Computed values

When cubic cesium germanium iodide is calculated with r²SCAN, the net magnetization is 0.0 μB/atom.